## chalcopyrite AgAlS2 in I-42d
BLYP results
unit cell volume: 365.4 Å³
number of formula units Z: 4

## Na$_{3}$ZrF$_{8}$ in Cmcm
SevenNet-l3i5+D3(BJ) (machine-learned potential) results
volume of the conventional unit cell (Z = 4): 750.8 Å³

## CdHgZnS$_{3}$ in P3m1
PET-OMat-S (machine-learned potential) results
volume of the conventional unit cell: 146.1 Å³
number of atoms in the cell: 6

## ZrTiN$_{2}$ in P4/mmm
LAK results
cell volume V: 44.90 Å³
number of formula units Z: 1

## C$_{5}$H$_{4}$F$_{2}$OS$_{2}$ in C2/c
HSE06+D3(BJ) results
cell volume (Z = 4): 737.2 Å³

## Ti$_{3}$Mn$_{2}$Rh in P4/mmm
r²SCAN results
cell volume V: 81.96 Å³
number of formula units Z: 1

## LiCuAl2 in Fm-3m
r²SCAN results
unit cell volume: 214.2 Å³
number of formula units Z: 4

## V4NiB4 in Immm
PBEsol results
cell volume V: 163.4 Å³
number of formula units Z: 2

## Cu$_{3}$Al$_{4}$PaO$_{12}$ in Im$\bar{3}$
r²SCAN results
unit cell volume (40 atoms): 367.2 Å³

## GeF2 in P212121
PBEsol results
remark: doubtful
cell volume: 194.5 Å³
number of atoms in the cell: 12

## Hg$_{5}$S$_{3}$SeTe in R3m
r²SCAN results
volume of the unit cell (hexagonal axes): 855.4 Å³
number of formula units Z: 3

## TiNb$_{3}$S$_{8}$ in R3m
r2SCAN+D3(BJ) results
cell volume (hexagonal axes, Z = 3): 702.5 Å³